First-principles data

monoclinic intermetallic Pd6Au3Zn (space group P21/m, monoclinic)
functional: DFT-r2SCAN
volume of the conventional unit cell: 310.2 Å³
number of atoms in the cell: 20
volume per atom: 15.51 Å³